Calculated properties

When Ti2Nb2Pt5 (I4mm) is calculated with r2SCAN meta-GGA, the cell volume V is 282.2 Å³ and the number of formula units Z is 2. When SnBi (Fm-3m, #225) is calculated with r2SCAN+rVV10, the unit cell volume (Z = 4) is 247.0 Å³. When Zn2PbGeAs4 (C2) is calculated with PBEsol+D3, the conventional cell volume (16 atoms) is 384.5 Å³. When ZrSeTe (I212121) is calculated with GGA-PBEsol, the unit cell volume (Z = 4) is 410.7 Å³. When LiAu<sub>2</sub>SbI<sub>6</sub> (P4/m, #83) is calculated with PBE+D3(BJ), the unit cell volume is 341.2 Å³, the number of formula units Z is 1 and the volume per atom is 34.12 Å³. We ran r2SCAN meta-GGA on CaZn<sub>2</sub>AlSi (I-4m2, #119) and found that its volume of the conventional unit cell is 181.2 Å³, its number of atoms in the cell is 10 and its volume per atom is 18.12 Å³. We ran rev-vdW-DF2 on ScGe<sub>2</sub>GaTe<sub>5</sub> (P3m1, #156) and found that its cell volume is 250.4 Å³, its number of formula units Z is 1 and its volume per atom is 27.82 Å³. We ran MS0 on DyCoSi (P4/nmm, #129) and found that its unit cell volume (Z = 2) is 102.8 Å³. We ran DFT-LDA on Mo<sub>2</sub>Co (Fm-3m, #225) and found that its cell volume V (12 atoms) is 178.8 Å³. We ran r2SCAN meta-GGA on Ag<sub>4</sub>Au<sub>5</sub>Cu (P2/m, #10) and found that its unit cell volume is 168.5 Å³ and its number of formula units Z is 1. When NiPtCu<sub>6</sub> (P4/mmm, #123) is calculated with PET-OMat-S (machine-learned potential), the unit cell volume is 97.56 Å³ and the number of atoms in the cell is 8. When AlNbO4 (C2/c) is calculated with SevenNet-0 (machine-learned potential), the conventional cell volume (24 atoms) is 234.7 Å³.